DFT-PBEsol predicts that hcp technetium (P63/mmc) has a unit cell volume (2 atoms) of 27.97 Å³.

PET-OMat-S (machine-learned potential) predicts that TaMo2N3 (P-3m1) has a unit cell volume of 123.9 Å³ and a number of formula units Z of 2.

r2SCAN+rVV10 gives CsCrBr2Cl (Pbcn) a unit cell volume of 606.0 Å³ and a number of atoms in the cell of 20.

DFT-r2SCAN gives Pr4Ga3Ge (Pmm2) a unit cell volume of 213.4 Å³, a number of atoms in the cell of 8 and a volume per atom of 26.67 Å³.

DFT-PBEsol predicts that NiRh7Pd2 (C2) has a unit cell volume of 268.8 Å³ and a number of atoms in the cell of 20.

PET-OMat-S (machine-learned potential) gives MoRu2IrO8 (Cmm2) a unit cell volume (24 atoms) of 264.2 Å³.

DFT-r2SCAN gives Ba8Zr3Sb4O24 (I4/mmm) a unit cell volume (Z = 2) of 1143 Å³.

DFT-r2SCAN predicts that Y11Pt4Al9 (Cmmm) has a unit cell volume of 1087 Å³ and a number of formula units Z of 2.